We ran r²SCAN on Ru2PtNiSi4 in Amm2 and found that its unit cell volume (Z = 2) is 208.7 Å³ and its volume per atom is 13.04 Å³. We ran PBEsol on monoclinic V₅S₈ in C2/m and found that its conventional cell volume (26 atoms) is 405.4 Å³. We ran SOGGA11 on ZnGa2SnN4 in Pm and found that its unit cell volume is 99.11 Å³, its number of formula units Z is 1 and its volume per atom is 12.39 Å³. When hexagonal Nb₂PbC in P6₃/mmc is calculated with r²SCAN, the volume of the unit cell (8 atoms) is 133.3 Å³.